Within r2SCAN with HSE06 band edges, substitutional nitrogen on the oxygen site (N(O)) in barium yttrium tantalate in Fm-3m (remark: further charges may be stable; The perfect crystal gains by a distortion that a defect or a carrier set off in another calculation, so it is probably unstable at 0 K, and these numbers are for the undistorted form) is found to have a (+3/+2) thermodynamic transition level above the valence band edge of 0.66 eV, a (+3/+2) thermodynamic transition level below the conduction band edge of 4.30 eV, a (+2/0) thermodynamic transition level above the valence band edge of 1.54 eV, a (+2/0) thermodynamic transition level below the conduction band edge of 3.42 eV, a (0/-1) thermodynamic transition level above the valence band edge of 1.89 eV and a (0/-1) thermodynamic transition level below the conduction band edge of 3.07 eV.